We ran DFT-r2SCAN on electron self-trapping in Ba<sub>2</sub>Ti<sub>4</sub>O<sub>9</sub>F<sub>2</sub> (C2/m) and found that its self-trapping energy E<sub>ST</sub> is 0.30 eV, its energy level below the conduction band minimum is 1.10 eV and its distortion energy E<sub>dist</sub> is 0.80 eV.
We ran SevenNet-0 (machine-learned potential) on Pb<sub>5</sub>Sb<sub>2</sub>OTe (P4/mmm) and found that its average volume per atom is 31.0 Å³/atom.
We ran r2SCAN+SOC on holes in Zn2Sn2As3N (C2) (remark: The undoped crystal's own electrons and holes change the coefficient by 10 μV/K or more up to 10¹⁹ per cm³ at 300 K, up to 10²⁰ at 600 K and up to 10²⁰ at 900 K, and the second set's often at heavier doping and lower temperature too. Those values, of which some even have their sign reversed, hang on the gap, and on giving electrons and holes the same relaxation time. r2SCAN usually makes a gap too narrow. HSE06 gives these bands a gap of 0.27 eV) and found that its Seebeck coefficient S at T = 900 K and doping concentration 1e+18 cm⁻³ is -44 μV K⁻¹, its Seebeck coefficient S at T = 900 K and doping concentration 1e+19 cm⁻³ is 3 μV K⁻¹, its Seebeck coefficient S at T = 900 K and doping concentration 1e+20 cm⁻³ is 208 μV K⁻¹ and its Seebeck coefficient S at T = 900 K and doping concentration 1e+21 cm⁻³ is 135 μV K⁻¹.
When InGaSb<sub>2</sub> (P3m1) is calculated with PET-OMAD-S (machine-learned potential), the formation energy per atom is -0.08 eV atom⁻¹.